Computed values

| Formula | Symmetry | Case | Functional | Result | experiment |
|---|---|---|---|---|---|
| antimony telluroiodide | C2/m | on the r2SCAN+rVV10 structure | DD-r2SCANH with spin-orbit coupling | theoretical E_gap 1.15 eV | SbTeI (phase not stated): optical gap 1.25 eV (along c, light polarised E parallel to c) |
| ZnBeS2 | Cm | hole transport | r2SCAN + spin-orbit coupling | Seebeck coefficient at 900 K and a carrier concentration of 1e+18 cm⁻³ 689 μV K⁻¹; Seebeck coefficient at 900 K and a carrier concentration of 1e+19 cm⁻³ 491 μV K⁻¹; Seebeck coefficient at 900 K and a carrier concentration of 1e+20 cm⁻³ 301 μV K⁻¹; Seebeck coefficient at 900 K and a carrier concentration of 1e+21 cm⁻³ 150 μV K⁻¹ | - |
| Cs3NaCe3Te8 | R-3m | - | r2SCAN+rVV10 | electric field gradient Vzz at Cs -7.99 ×10²¹ V/m²; electric field gradient asymmetry η at the cesium nucleus 0.80; Cs quadrupolar coupling magnitude 0.662 MHz; maximum cesium nuclear quadrupole resonance (NQR) frequency 0.132 MHz; electric field gradient Vzz at Na 0.173 ×10²¹ V/m²; electric field gradient asymmetry η at the sodium nucleus 0.00 | - |
| chromium trioxide | Pmc2_1 | - | r2SCAN+rVV10 | theoretical E_gap 1.88 eV | CrO3 (Ama2): optical gap 2.0 eV (crystalline) |